First-principles data

Bi₂O₄Zn in C2/m, hole carriers | HSE06+SOC | Seebeck coefficient (1e+18 cm⁻³ doping, 900 K): 712 μV K⁻¹ | Seebeck coefficient (1e+19 cm⁻³ doping, 900 K): 514 μV K⁻¹ | Seebeck coefficient (1e+20 cm⁻³ doping, 900 K): 319 μV K⁻¹ | Seebeck coefficient (1e+21 cm⁻³ doping, 900 K): 151 μV K⁻¹
ordered Hf₀.₅Zr₀.₅Se₀.₅S₂.₅ in Pm, mobile electrons | HSE06+SOC | Seebeck coefficient (1e+18 cm⁻³ doping, 900 K): -689 μV K⁻¹ | Seebeck coefficient (1e+19 cm⁻³ doping, 900 K): -491 μV K⁻¹ | Seebeck coefficient (1e+20 cm⁻³ doping, 900 K): -296 μV K⁻¹ | Seebeck coefficient (1e+21 cm⁻³ doping, 900 K): -120 μV K⁻¹
LiS₃SbSr in P2₁/c, mobile electrons | HSE06+SOC | Seebeck coefficient (1e+18 cm⁻³ doping, 900 K): -566 μV K⁻¹ | Seebeck coefficient (1e+19 cm⁻³ doping, 900 K): -369 μV K⁻¹ | Seebeck coefficient (1e+20 cm⁻³ doping, 900 K): -186 μV K⁻¹ | Seebeck coefficient (1e+21 cm⁻³ doping, 900 K): -65 μV K⁻¹
MgCd4S5 in R3m, electrons | HSE06+SOC | Seebeck coefficient (1e+18 cm⁻³ doping, 900 K): -430 μV K⁻¹ | Seebeck coefficient (1e+19 cm⁻³ doping, 900 K): -237 μV K⁻¹ | Seebeck coefficient (1e+20 cm⁻³ doping, 900 K): -81 μV K⁻¹
Ba₃O₉SrTa₂ in P6₃/mmc, mobile electrons | r²SCAN+SOC | Seebeck coefficient (1e+18 cm⁻³ doping, 900 K): -770 μV K⁻¹ | Seebeck coefficient (1e+19 cm⁻³ doping, 900 K): -572 μV K⁻¹ | Seebeck coefficient (1e+20 cm⁻³ doping, 900 K): -374 μV K⁻¹ | Seebeck coefficient (1e+21 cm⁻³ doping, 900 K): -182 μV K⁻¹
Bi₃InTe₆ in R3m, mobile electrons | HSE06+SOC | Seebeck coefficient (1e+19 cm⁻³ doping, 900 K): -82 μV K⁻¹ | Seebeck coefficient (1e+20 cm⁻³ doping, 900 K): -129 μV K⁻¹
AlMgRhTi in F4̄3m, hole carriers | HSE06+SOC | Seebeck coefficient (1e+18 cm⁻³ doping, 900 K): 396 μV K⁻¹ | Seebeck coefficient (1e+19 cm⁻³ doping, 900 K): 660 μV K⁻¹ | Seebeck coefficient (1e+20 cm⁻³ doping, 900 K): 477 μV K⁻¹ | Seebeck coefficient (1e+21 cm⁻³ doping, 900 K): 280 μV K⁻¹
Br₄Nb in C2/m, mobile electrons | HSE06+SOC | Seebeck coefficient (1e+18 cm⁻³ doping, 900 K): -720 μV K⁻¹ | Seebeck coefficient (1e+19 cm⁻³ doping, 900 K): -522 μV K⁻¹ | Seebeck coefficient (1e+20 cm⁻³ doping, 900 K): -325 μV K⁻¹ | Seebeck coefficient (1e+21 cm⁻³ doping, 900 K): -131 μV K⁻¹
C₁₀H₁₂O₁₄Y₂ in P1̄, hole carriers | r²SCAN+SOC (remark: The holes are so heavy that they may hop rather than move in bands, which the calculation assumes) | Seebeck coefficient (1e+18 cm⁻³ doping, 900 K): 755 μV K⁻¹ | Seebeck coefficient (1e+19 cm⁻³ doping, 900 K): 557 μV K⁻¹ | Seebeck coefficient (1e+20 cm⁻³ doping, 900 K): 358 μV K⁻¹ | Seebeck coefficient (1e+21 cm⁻³ doping, 900 K): 157 μV K⁻¹
MgS₃Zn₂ in Cmc2₁, mobile electrons | r²SCAN+SOC | Seebeck coefficient (1e+18 cm⁻³ doping, 900 K): -452 μV K⁻¹ | Seebeck coefficient (1e+19 cm⁻³ doping, 900 K): -258 μV K⁻¹ | Seebeck coefficient (1e+20 cm⁻³ doping, 900 K): -99 μV K⁻¹
HInO₂ in Pmn2₁, hole carriers | HSE06+SOC | Seebeck coefficient (1e+18 cm⁻³ doping, 900 K): 902 μV K⁻¹ | Seebeck coefficient (1e+19 cm⁻³ doping, 900 K): 704 μV K⁻¹ | Seebeck coefficient (1e+20 cm⁻³ doping, 900 K): 506 μV K⁻¹ | Seebeck coefficient (1e+21 cm⁻³ doping, 900 K): 312 μV K⁻¹
Bi₂BrErO₄ in P4/mmm, hole carriers | hybrid DFT (HSE06) | Seebeck coefficient (1e+18 cm⁻³ doping, 900 K): 724 μV K⁻¹ | Seebeck coefficient (1e+19 cm⁻³ doping, 900 K): 526 μV K⁻¹ | Seebeck coefficient (1e+20 cm⁻³ doping, 900 K): 330 μV K⁻¹ | Seebeck coefficient (1e+21 cm⁻³ doping, 900 K): 154 μV K⁻¹
PtSe in P42/mmc, holes | HSE06+SOC | Seebeck coefficient (1e+18 cm⁻³ doping, 900 K): 677 μV K⁻¹ | Seebeck coefficient (1e+19 cm⁻³ doping, 900 K): 553 μV K⁻¹ | Seebeck coefficient (1e+20 cm⁻³ doping, 900 K): 357 μV K⁻¹ | Seebeck coefficient (1e+21 cm⁻³ doping, 900 K): 176 μV K⁻¹
alpha-CaO₈P₂Zn₂, hole carriers | HSE06+SOC (remark: The holes are so heavy that they may hop rather than move in bands, which the calculation assumes) | Seebeck coefficient (1e+18 cm⁻³ doping, 900 K): 798 μV K⁻¹ | Seebeck coefficient (1e+19 cm⁻³ doping, 900 K): 600 μV K⁻¹ | Seebeck coefficient (1e+20 cm⁻³ doping, 900 K): 401 μV K⁻¹ | Seebeck coefficient (1e+21 cm⁻³ doping, 900 K): 204 μV K⁻¹
BaP₄Te₂ in Pnma, hole carriers | r²SCAN+SOC (remark: The undoped crystal's own electrons and holes change the coefficient by 10 μV/K or more up to 10¹⁸ per cm³ at 900 K, and the second set's often at heavier doping and lower temperature too. Those values hang on the gap, and on giving electrons and holes the same relaxation time. r2SCAN usually makes a gap too narrow. HSE06 gives these bands a gap of 1.64 eV) | Seebeck coefficient (1e+18 cm⁻³ doping, 900 K): 675 μV K⁻¹ | Seebeck coefficient (1e+19 cm⁻³ doping, 900 K): 495 μV K⁻¹ | Seebeck coefficient (1e+20 cm⁻³ doping, 900 K): 298 μV K⁻¹ | Seebeck coefficient (1e+21 cm⁻³ doping, 900 K): 105 μV K⁻¹
Sr3(AsO4)2 in R-3m, holes | r²SCAN+SOC | Seebeck coefficient (1e+18 cm⁻³ doping, 900 K): 858 μV K⁻¹ | Seebeck coefficient (1e+19 cm⁻³ doping, 900 K): 660 μV K⁻¹ | Seebeck coefficient (1e+20 cm⁻³ doping, 900 K): 462 μV K⁻¹ | Seebeck coefficient (1e+21 cm⁻³ doping, 900 K): 266 μV K⁻¹
MgMoO4 in C2/c, holes | HSE06+SOC | Seebeck coefficient (1e+18 cm⁻³ doping, 900 K): 747 μV K⁻¹ | Seebeck coefficient (1e+19 cm⁻³ doping, 900 K): 549 μV K⁻¹ | Seebeck coefficient (1e+20 cm⁻³ doping, 900 K): 352 μV K⁻¹ | Seebeck coefficient (1e+21 cm⁻³ doping, 900 K): 171 μV K⁻¹
Br₂NbSe₂ in C2/m, hole carriers | HSE06+SOC | Seebeck coefficient (1e+18 cm⁻³ doping, 900 K): 741 μV K⁻¹ | Seebeck coefficient (1e+19 cm⁻³ doping, 900 K): 543 μV K⁻¹ | Seebeck coefficient (1e+20 cm⁻³ doping, 900 K): 345 μV K⁻¹ | Seebeck coefficient (1e+21 cm⁻³ doping, 900 K): 146 μV K⁻¹
ordered GaAs₀.₇₅P₀.₂₅ in P4̄3m, hole carriers | HSE06+SOC | Seebeck coefficient (1e+18 cm⁻³ doping, 900 K): 627 μV K⁻¹ | Seebeck coefficient (1e+19 cm⁻³ doping, 900 K): 430 μV K⁻¹ | Seebeck coefficient (1e+20 cm⁻³ doping, 900 K): 245 μV K⁻¹ | Seebeck coefficient (1e+21 cm⁻³ doping, 900 K): 105 μV K⁻¹
Zn3Mo2O9 in P21/m, holes | r²SCAN+SOC | Seebeck coefficient (1e+18 cm⁻³ doping, 900 K): 736 μV K⁻¹ | Seebeck coefficient (1e+19 cm⁻³ doping, 900 K): 538 μV K⁻¹ | Seebeck coefficient (1e+20 cm⁻³ doping, 900 K): 339 μV K⁻¹ | Seebeck coefficient (1e+21 cm⁻³ doping, 900 K): 141 μV K⁻¹
ordered Hg₀.₇₅Zn₀.₂₅S in P4̄3m, hole carriers | HSE06+SOC | Seebeck coefficient (1e+18 cm⁻³ doping, 900 K): 703 μV K⁻¹ | Seebeck coefficient (1e+19 cm⁻³ doping, 900 K): 540 μV K⁻¹ | Seebeck coefficient (1e+20 cm⁻³ doping, 900 K): 343 μV K⁻¹ | Seebeck coefficient (1e+21 cm⁻³ doping, 900 K): 159 μV K⁻¹
Ca₃La₄O₉ in R3, mobile electrons | r²SCAN+SOC | Seebeck coefficient (1e+18 cm⁻³ doping, 900 K): -595 μV K⁻¹ | Seebeck coefficient (1e+19 cm⁻³ doping, 900 K): -398 μV K⁻¹ | Seebeck coefficient (1e+20 cm⁻³ doping, 900 K): -207 μV K⁻¹ | Seebeck coefficient (1e+21 cm⁻³ doping, 900 K): -52 μV K⁻¹
SrTaSbO6 in P-31c, holes | HSE06+SOC (remark: The holes are so heavy that they may hop rather than move in bands, which the calculation assumes) | Seebeck coefficient (1e+18 cm⁻³ doping, 900 K): 895 μV K⁻¹ | Seebeck coefficient (1e+19 cm⁻³ doping, 900 K): 696 μV K⁻¹ | Seebeck coefficient (1e+20 cm⁻³ doping, 900 K): 498 μV K⁻¹ | Seebeck coefficient (1e+21 cm⁻³ doping, 900 K): 300 μV K⁻¹
GeK₄O₄ in P1̄, mobile electrons | r²SCAN+SOC | Seebeck coefficient (1e+18 cm⁻³ doping, 900 K): -538 μV K⁻¹ | Seebeck coefficient (1e+19 cm⁻³ doping, 900 K): -342 μV K⁻¹ | Seebeck coefficient (1e+20 cm⁻³ doping, 900 K): -159 μV K⁻¹
Na2BeF4 in P21/c, holes | r²SCAN+SOC (remark: The holes are so heavy that they may hop rather than move in bands, which the calculation assumes) | Seebeck coefficient (1e+18 cm⁻³ doping, 900 K): 939 μV K⁻¹ | Seebeck coefficient (1e+19 cm⁻³ doping, 900 K): 740 μV K⁻¹ | Seebeck coefficient (1e+20 cm⁻³ doping, 900 K): 542 μV K⁻¹ | Seebeck coefficient (1e+21 cm⁻³ doping, 900 K): 343 μV K⁻¹
ErKS₂ in R3̄m, mobile electrons | r²SCAN+SOC | Seebeck coefficient (1e+18 cm⁻³ doping, 900 K): -680 μV K⁻¹ | Seebeck coefficient (1e+19 cm⁻³ doping, 900 K): -482 μV K⁻¹ | Seebeck coefficient (1e+20 cm⁻³ doping, 900 K): -288 μV K⁻¹ | Seebeck coefficient (1e+21 cm⁻³ doping, 900 K): -118 μV K⁻¹
K2H7P3O9 in P-1, electrons | HSE06+SOC | Seebeck coefficient (1e+18 cm⁻³ doping, 900 K): -742 μV K⁻¹ | Seebeck coefficient (1e+19 cm⁻³ doping, 900 K): -543 μV K⁻¹ | Seebeck coefficient (1e+20 cm⁻³ doping, 900 K): -344 μV K⁻¹ | Seebeck coefficient (1e+21 cm⁻³ doping, 900 K): -143 μV K⁻¹
AgMo₂O₈Sc in P3̄m1, hole carriers | HSE06+SOC (remark: The holes are so heavy that they may hop rather than move in bands, which the calculation assumes) | Seebeck coefficient (1e+18 cm⁻³ doping, 900 K): 858 μV K⁻¹ | Seebeck coefficient (1e+19 cm⁻³ doping, 900 K): 660 μV K⁻¹ | Seebeck coefficient (1e+20 cm⁻³ doping, 900 K): 461 μV K⁻¹ | Seebeck coefficient (1e+21 cm⁻³ doping, 900 K): 260 μV K⁻¹
ordered RuSb₀.₅As₁.₅ in Pm, mobile electrons | HSE06+SOC | Seebeck coefficient (1e+18 cm⁻³ doping, 900 K): 30 μV K⁻¹ | Seebeck coefficient (1e+19 cm⁻³ doping, 900 K): -383 μV K⁻¹ | Seebeck coefficient (1e+20 cm⁻³ doping, 900 K): -274 μV K⁻¹ | Seebeck coefficient (1e+21 cm⁻³ doping, 900 K): -121 μV K⁻¹
AsBi₃Te₃ in P2₁/m, hole carriers | HSE06+SOC | Seebeck coefficient (1e+18 cm⁻³ doping, 900 K): -113 μV K⁻¹ | Seebeck coefficient (1e+19 cm⁻³ doping, 900 K): -111 μV K⁻¹ | Seebeck coefficient (1e+20 cm⁻³ doping, 900 K): -87 μV K⁻¹ | Seebeck coefficient (1e+21 cm⁻³ doping, 900 K): 92 μV K⁻¹
chalcopyrite GaLiTe₂, hole carriers | r²SCAN+SOC | Seebeck coefficient (1e+18 cm⁻³ doping, 900 K): 639 μV K⁻¹ | Seebeck coefficient (1e+19 cm⁻³ doping, 900 K): 442 μV K⁻¹ | Seebeck coefficient (1e+20 cm⁻³ doping, 900 K): 258 μV K⁻¹ | Seebeck coefficient (1e+21 cm⁻³ doping, 900 K): 108 μV K⁻¹
Li2B4O7 in I41cd, electrons | HSE06+SOC | Seebeck coefficient (1e+18 cm⁻³ doping, 900 K): -587 μV K⁻¹ | Seebeck coefficient (1e+19 cm⁻³ doping, 900 K): -390 μV K⁻¹ | Seebeck coefficient (1e+20 cm⁻³ doping, 900 K): -201 μV K⁻¹ | Seebeck coefficient (1e+21 cm⁻³ doping, 900 K): -55 μV K⁻¹